orthorhombic GaInZnO4 in Cmcm by r²SCAN => K_0 169 GPa
chalcopyrite AlCuSe2, electron carriers by HSE06 with spin–orbit coupling => peak thermoelectric power factor per relaxation time at 600 K for a thermopower magnitude of 100 μV/K or more 4.4 ×10¹⁰ W/(m K² s), peak thermoelectric power factor per relaxation time at 900 K for a thermopower magnitude of 100 μV/K or more 9.4 ×10¹⁰ W/(m K² s)
tetragonal Al2Ca3O6 in I4/mmm by r²SCAN => calculated band gap 3.21 eV
triclinic C13H10N2O6 in P-1 by r2SCAN+rVV10 shifted to the HSE06 gap => threshold energy for direct absorption of 1 per micrometer 3.42 eV, calculated onset energy in excess of the band gap E_g 0.23 eV, threshold energy for direct absorption of 10 per micrometer 3.53 eV, direct optical absorption coefficient α at λ = 589 nm 0.00 per μm, ideal solar cell efficiency for a 0.5 μm thick absorber with direct absorption only 1.7 %